Computed values

[PET-OMAD, anharmonic (SCPH), static frequency at 300 K (on a structure that the potential relaxed and DFT didn't)] KF3 (I4/mcm), temperature: 300: static frequency of the lowest optical mode at Γ at 300 K by SCPH in a learned potential = 58 cm⁻¹